First-principles data

Compound & Symmetry & Theory & Result \\
\hline
Cs2Li2UTe4 & C2/m & r²SCAN+rVV10 & largest sphere-integrated spin magnetic moment 2.23 Bohr magnetons \\
Cu₃(SeO₃)₂Cl₂ & C2/m & r²SCAN+U+rVV10 & largest sphere-integrated spin magnetic moment 0.69 Bohr magnetons \\
sodium lithium cobalt oxide Na₂Li₃CoO₄ & Pnnm & r²SCAN+U & largest sphere-integrated spin magnetic moment 2.78 Bohr magnetons; E(best non-AM order) − E(best AM order) -3.2 meV per magnetic atom \\
PuSi2 & I41/amd & r2SCAN meta-GGA & largest sphere-integrated spin magnetic moment 4.99 Bohr magnetons \\